Calculated properties

formula; symmetry; theory; reflectance (450 nm) [%]; reflectance (550 nm) [%]; reflectance (633 nm) [%]; reflectance (650 nm) [%]
La2Pd5Si2; P4/mmm, no. 123; DFT-r2SCAN; 44; 56; 60; 60
Ti3AlC4; Pm-3m; DFT-r2SCAN; 48; 46; 49; 49